Crystal & Symmetry & Functional & Result \\
\hline
In3GaAl3N7 & Cm & r2SCAN & cell volume V 352.7 Å³; number of atoms in the cell 28 \\
Na7Ge2SbO10 & C2/m & r2SCAN & unit cell volume 437.2 Å³; number of formula units Z 2 \\
orthorhombic Ta₂Ti₂Ir₃Rh & No. 69 & r2SCAN & unit cell volume (Z = 4) 491.6 Å³; volume per atom 15.36 Å³ \\
Mo4Pt & R-3m & r2SCAN+SOC & unit cell volume (hexagonal axes, 15 atoms) 234.1 Å³; volume per atom 15.60 Å³ \\
LiPtRhO4 & Imma & r2SCAN & volume of the unit cell 317.2 Å³; number of atoms in the cell 28; volume per atom 11.33 Å³ \\
orthorhombic Mn₂B & No. 70 & PET-OMat-S (machine-learned potential) & cell volume V 421.8 Å³; number of formula units Z 16; volume per atom 8.787 Å³ \\
hexagonal Be₅Sc & No. 191 & PBEsol+SOC & cell volume V 61.49 Å³; number of atoms in the cell 6 \\
RuAgCu & P3m1 & PBEsol & unit-cell volume 41.52 Å³; number of formula units Z 1 \\
tetragonal Sc₂MnFeSi₂ & No. 115 & PBEsol & unit cell volume 91.23 Å³; number of formula units Z 1 \\
HfZrN2 & P-6m2 & LDA & cell volume V 45.43 Å³; number of formula units Z 1 \\
tetragonal Zn₂GeSiAs₄ & No. 82 & HSE06 & volume of the unit cell 355.5 Å³; number of formula units Z 2; volume per atom 22.22 Å³ \\
TlCuHg2Te4 & I-4 & r2SCAN & unit cell volume 534.7 Å³; number of formula units Z 2 \\
rhombohedral NiPbBr₆ & No. 148 & HSE06 & volume of the conventional unit cell (hexagonal axes, 24 atoms) 706.5 Å³ \\
orthorhombic Ba₂Mn₂O₅ & No. 46 & PBE+U & volume of the unit cell (36 atoms) 558.4 Å³ \\
orthorhombic CdAlInO₄ & No. 74 & r2SCAN+D3(BJ) & volume of the conventional unit cell 335.2 Å³; number of atoms in the cell 28 \\
trigonal CdSb₄Te₇ & No. 164 & r2SCAN+rVV10 & volume of the unit cell 383.2 Å³; number of atoms in the cell 12; volume per atom 31.93 Å³ \\